Computed values

| Crystal | Symmetry | System | Functional | Result |
|---|---|---|---|---|
| La(CN₂)F | Cmcm | temp. 300 K | r2SCAN | cubic-to-harmonic force ratio in percent at classical thermal displacements 16; % of heat-carrying phonon scattering from 4ph processes 12; 100 × κ_C/(κ_P + κ_C) 11 |
| Y₀.₇₅Sc₀.₂₅B₂ | P6/mmm | statistically disordered mixed crystal | r2SCAN | mean atomic volume 12 Å^3/atom |
| Ti2NbAl5 | I4/mmm | (100) surface, 3.9 Å film | r2SCAN | surface energy 1.9 J/m² |
| SrAl2S2Se2 | Cccm | - | LDA | average electron effective mass 0.56 m_e |
| hexagonal Tm(101̄1) covered by tetragonal Ti₄O₅(001) | - | - | r2SCAN+rVV10 | work of separation W_sep 2.24 J/m²; shortest interatomic distance across the interface 2.18 angstrom; ΔΦ (Ti₄O₅ relative to Tm) -1.29 eV |
| MgRuAs | Pnma | Asᵢ⁰ center, 24-atom supercell | r2SCAN-L | N(E) within ~0.4 eV of E_F 0.380 states/eV per atom |
| Ni2Ga2Pb | P-3m1 | - | r2SCAN | lowest Γ-point phonon frequency excluding acoustic modes (imaginary reported as negative) 76.74 1/cm |
| Ba₂CaPd₄Sn₃ | P4̄m2 | - | r2SCAN | wavelength of the dip in reflectivity 500 nm; reflectance at the dip 33 % |